Computed values

Q: What does r²SCAN give for Cd2Si3Se8 [P-4]?
A: The total magnetic moment is 0.00 μB per formula unit.

Q: What does HSEsol give for Sn3Y5 [P63/mcm]?
A: The magnetic moment is 0.00 μB/formula unit.

Q: What does r²SCAN+rVV10 give for BeZnCu2Te4 [I-42m]?
A: The magnetic moment is 0.00 μB/formula unit.

Q: What does r²SCAN give for TiZr2HfN [P4/mmm]?
A: The net moment per formula unit is 0.00 μB.

Task: estimate the r²SCANh result for IrRe3W4 [Im-3m].
Answer: net magnetic moment 2.2 μB per formula unit

Q: What does HSE give for Ba2FeSe [P21/m] (remark: another spin order may be lower)?
A: The magnetic moment is 2.36 μB/formula unit.

Q: What does r²SCAN give for NbTaBaO6 [P2]?
A: The magnetic moment is 0.00 μB/formula unit.

Task: estimate the r²SCAN+rVV10 result for Pt3AuSb8 [R-3].
Answer: magnetic moment 0.00 μB/formula unit

Q: What does GGA-PBE give for U3BaTe5 [Cmcm]?
A: The total magnetic moment is 9.58 μB/formula unit.

Q: What does r²SCAN give for Na2(N3)F [R-3m]?
A: The magnetic moment is 0.00 μB per formula unit.

Task: estimate the revPBE result for YCrO4 [I41/amd].
Answer: total magnetic moment per formula unit 1.00 μB

Task: estimate the r²SCAN result for Fe2BiAlO6 [R3].
Answer: total magnetic moment 0.00 μB/formula unit

Task: estimate the r²SCAN result for Al2PdO4 [P42/mcm].
Answer: net moment 0.00 μB/formula unit

Q: What does r²SCAN give for Au27YLi26 [Pm-3m]?
A: The magnetic moment is 0.00 μB/formula unit.

Task: estimate the r²SCAN result for Ni3Ba2P3 [Immm] (remark: doubtful).
Answer: total spin moment 0.24 μB per formula unit

Q: What does r²SCAN give for SnCu2Th2 [Cmmm]?
A: The magnetic moment is 0.00 μB per formula unit.

Task: estimate the r²SCAN result for ZnMnHf2 [P4/mmm].
Answer: total spin moment 0.00 μB/formula unit

Task: estimate the r²SCAN result for BiTi4N [Cmcm].
Answer: total magnetic moment 0.00 μB/formula unit

Q: What does r²SCAN+rVV10 give for Nd2Mg3Te5 [P-3m1] (remark: 4f moments left out)?
A: The magnetic moment per formula unit is 0.00 μB.

Q: What does r²SCAN+rVV10 give for SnCaO2 [Pmmn]?
A: The net magnetic moment is 0.00 μB per formula unit.

Task: estimate the r²SCAN+rVV10 result for Ag12PdAu3Te6Cl2 [R32].
Answer: magnetic moment per formula unit 0.00 μB

Task: estimate the HSE result for Ga2Mn2La [I4/mmm] (remark: not the ground state).
Answer: net moment per formula unit 8.67 μB

Q: What does r²SCAN give for Rh2Ta7Lu [P4/mmm]?
A: The total magnetic moment is 0.00 μB per formula unit.

Task: estimate the r²SCAN result for Pu2FrF8 [C2/m].
Answer: total magnetic moment 9.00 μB per formula unit

Q: What does r²SCAN give for Sc2ZrPt [Cmcm]?
A: The magnetic moment is 0.47 μB per formula unit.

Q: What does r²SCAN give for AgCo7 [Cm] (remark: another spin order may be lower)?
A: The net magnetic moment is 12.55 μB/formula unit.

Task: estimate the r²SCAN result for Nb8O9N7 [P1].
Answer: net moment per formula unit 0.00 μB

Q: What does r²SCAN+U give for Cu2Mg3O5 [C2/m]?
A: The total spin moment is 0.00 μB per formula unit.

Task: estimate the GGA-PBE result for FeNi3 [Fm-3m] (remark: another spin order may be lower).
Answer: total spin moment 4.37 μB per formula unit

Task: estimate the r²SCAN+U+rVV10 result for MnPoBr6 [R3] (remark: the magnetic order is undecided).
Answer: net magnetic moment 0.00 μB per formula unit

Task: estimate the r²SCAN result for RuCo3 [P-6m2].
Answer: net moment per formula unit 0.00 μB

Task: estimate the HSEsol result for MnFe8Pd3 [Pmmm] (remark: another spin order may be lower).
Answer: total magnetic moment 29.79 μB/formula unit